With r2SCAN+U, we obtain for Cu2FeF6 (No. 14) a C11 of 86.4 GPa, a C12 of 31.1 GPa, a C13 of 43.5 GPa, a C22 of 50.3 GPa, a C23 of 51.2 GPa and a C33 of 160 GPa.
Calculations on CaZrNb2B8 (No. 71) with DFT (PBEsol) yield a softest optical mode frequency at q = 0 (negative if unstable) of 187.3 1/cm.
Calculations on Tl2ZrW3O12 (No. 5) with DFT (r2SCAN) yield an electron DOS mass mde of 4.2 mₑ, an effective conduction band density of states (300 K) of 2.2e+20 per cm³, an energy separation between the two lowest conduction bands of 0.42 eV, a valence-band hole effective mass of 3.4 mₑ, a hole density-of-states effective mass of 8.3 mₑ and an effective density of states in the valence band at 300 K of 6e+20 per cm³.
With DFT (r2SCAN), we obtain for TlRuO4 (I41/a) a formation energy from the elements of -0.86 eV atom⁻¹.
Calculations on C8H6Br2N2S (No. 29) with r2SCAN+rVV10 yield an average C Bader charge of 0.22 e, an average H Bader charge of 0.11 e, an average N Bader charge of -1.27 e, an average S Bader charge of 0.41 e and an average Br Bader charge of -0.14 e.
With r2SCAN+rVV10, we obtain for BiCoO3 (Pnma) a formation energy from the elements of -1.28 eV atom⁻¹.
With DFT (r2SCAN), we obtain for LiSr2Be(B2O5)(BO3) (No. 14) (at 300 K) a cubic-to-harmonic force ratio in percent at classical thermal displacements of 14.
With r2SCAN+rVV10 with HSE06 band edges, we obtain for a vacant Se site (VSe) in Ba2AsSe3Br (No. 62) (site 8d at 0.21 0.0 0.42) (remark: further charges may be stable) an unpaired-spin count for q = +2 of 0.00, an unpaired-spin count for q = +1 of 1 and an unpaired-spin count for q = 0 of 0.00.
With hybrid DFT (HSE06), we obtain for a Ba antisite on the La site (BaLa) in Ba2LaTaO6 (No. 12) an E(1+/1-) - E_VBM of 0.97 eV and an E_CBM - E(1+/1-) of 4.12 eV.
Calculations on Y6Pt2Se3S (C2/m) with DFT (r2SCAN) yield a bulk modulus B0 of 75 GPa.
With r2SCAN+rVV10 shifted to the HSE06 gap, we obtain for CsCeS2 (No. 166) an ordinary refractive index at 589 nm of 2.10 and a real part of the refractive index for E ∥ c at 589 nm of 2.01.
Calculations on Ba2Sr4ReTc5O18 (No. 139) with hybrid DFT (HSE06) yield a formation energy from the elements of -2.25 eV atom⁻¹.
With DFT (r2SCAN), we obtain for Y3NiHg2In3 (P-62m) a reflectance dip wavelength of 500 nm and a R at the reflectance dip of 44 %.
With DFT (r2SCAN), we obtain for Y3MgIr2PtZn2 (No. 38) a mean atomic volume of 19.6 Å^3/atom.
Calculations on Ti4GaSi (No. 97) with MACE-MPA-0 (machine-learned potential) yield a softest optical mode frequency at q = 0 (negative if unstable) of 80.91 1/cm.
With DFT (r2SCAN), we obtain for YScZn2Sn2 (No. 194) an unscreened plasma frequency of 2.3 eV, an rms electron speed at EF of 0.53 ×10⁶ m/s, a N(EF) for both spins of 0.16 per eV per atom, a dimensionless electron–phonon coupling (EPC) strength λ of 0.12, a λtr of 0.12 and a phonon energy at which the cumulative transport electron-phonon coupling reaches half its total of 17 meV.
Calculations on Ca2Co3Ir2B4 (No. 69) with DFT (r2SCAN) (remark: metallic, and in good metals electrons carry most of the heat) yield a K/G of 1.54, a compressional wave velocity of 6.14 km s⁻¹, a shear sound velocity of 3.63 km s⁻¹, a mean acoustic wave velocity of 4.02 km s⁻¹, a TD of 520 K and a lower limit of lattice thermal conductivity of 1.4 W m-1 K-1.
With r2SCAN+rVV10 shifted to the HSE06 gap, we obtain for C7H17NaO10 (No. 4) an energy at which direct absorption first reaches 1 per micrometre of 6.60 eV, a theoretical onset energy in excess of the band gap Eg of 0.07 eV, an energy at which direct absorption first reaches 10 per micrometre of 7.87 eV, an α_direct at λ = 589 nm of 0.00 per μm and a photovoltaic efficiency limit of a 0.5 μm film from direct optical transitions of 0.0 %.
Calculations on Sr2AgAs (No. 225) with BEEF-vdW yield a softest optical mode frequency at q = 0 (negative if unstable) of 75.15 1/cm.
Calculations on Hf2CuAl3 (No. 194) with DFT (r2SCAN) yield a Hf-5d N(EF) per eV per Hf atom of 1.09, a Cu-3d N(EF) per eV per Cu atom of 0.12 and an Al-3p N(EF) per eV per Al atom of 0.18.
With r2SCAN with spin–orbit coupling, we obtain for BaYAuTe2Se (No. 63) (remark: The undoped crystal's own electrons and holes change the coefficient by 10 μV/K or more up to 10¹⁸ per cm³ at 900 K, and the second set's often at heavier doping and lower temperature too. Those values hang on the gap, and on giving electrons and holes the same relaxation time. r2SCAN usually makes a gap too narrow. HSE06 gives these bands a gap of 1.18 eV) a Seebeck coefficient α at 600 K without doping of 147 uV/K and a Seebeck coefficient α at 900 K without doping of 59 uV/K.
With HSE06, of the electrons alone, at long wavelengths, we obtain for BaWO3F2 (No. 4) an optical anisotropy Δn of 0.217 and a refr. index of 1.698.
With HSE06 with spin–orbit coupling, we obtain for p-type conduction in SrHfTeO6 (No. 163) a maximum power factor per unit relaxation time (PF/τ) at 300 K of 10 ×10¹⁰ W/(m K² s), a maximum power factor per unit relaxation time (PF/τ) at 600 K of 12 ×10¹⁰ W/(m K² s) and a maximum power factor per unit relaxation time (PF/τ) at 900 K of 13 ×10¹⁰ W/(m K² s).
With DFT (r2SCAN), we obtain for Hf3Fe8Ga (No. 160) an average QTAIM atomic volume of Hf of 14.0 Å^3, an average QTAIM atomic volume of Fe of 13.8 Å^3 and an average QTAIM atomic volume of Ga of 15.8 Å^3.